Calculated properties

K2NaOCl (space group Amm2) | r²SCAN+rVV10 | V_zz at the K nucleus: -8.05 ×10²¹ V/m² | η_Q(K): 0.18 | magnitude of e²qQ/h at the K site: 11.7 MHz | highest nuclear quadrupole resonance frequency of potassium: 5.90 MHz | V_zz at the Na nucleus: -6.02 ×10²¹ V/m² | η_Q(Na): 0.00
Mn5Rh6Ge (space group Immm) | r2SCAN | net magnetic moment μ: 0.00 Bohr magnetons per atom
YIrH3 (space group Cmcm) | r2SCAN | V_zz at the Y nucleus: 3.20 ×10²¹ V/m² | η_Q(Y): 0.63
NaLiFe2P2 (space group P4mm) | r2SCAN | average on-site plus induced spin moment μ_s per Fe: 2.67 μ_B
Ca3AgAu (space group Pm) | r2SCAN | density of states at the Fermi level with spin-orbit coupling: 0.58 per eV per atom
Ba2Au3Sn4Sb (space group P-4m2) | r2SCAN | theoretical E_g: 0.00 eV
Pb3Hg5Te8 (space group P3m1) | r2SCAN | formation enthalpy: -0.22 eV/atom
NiVO3 (space group P-1) | r²SCAN+U shifted to the HSE06 gap | long-wavelength index of refraction: 2.35 | high-frequency dielectric constant: 5.53 | refractive index at a wavelength of 589 nm: 2.47 | double refraction at long wavelengths: 0.235 | double refraction for 589 nm light: 0.266 | threshold energy for direct absorption of 1 per micrometer: 2.76 eV
Mg3V2O8 (space group Cmce), Cr replacing Mg (site 1 of 2), substitution level 1/6 | DD-RSH-CAM | theoretical largest energy gap near the Fermi level: 3.090 eV | theoretical occupied-unoccupied gap: 0.111 eV | total magnetization of the cell: 4 μ_B [experiment: undoped Mg3V2O8 (Cmce): optical gap = 3.85 eV (fundamental absorption boundary, optical absorption)]
K2UO4 (space group I4/mmm), Co replacing U | r²SCAN with HSE06 band edges | (3−/2−) CTL above the VBM: 2.84 eV | (3−/2−) CTL below the CBM: 1.08 eV
LuTe2 (space group C2/m) | r2SCAN | volumetric mass density: 7.06 g/cc | E_hull (compound itself excluded from the hull): 48 meV atom⁻¹ | cohesion energy: 4.21 eV/atom
WC (10-10) (P-6m2)/Y2SiO5 (10-1) (C2/c) interface | r²SCAN+rVV10 (remark: this method failed a lab check: work of separation) | work of separation (WoS): 0.938 J/m^2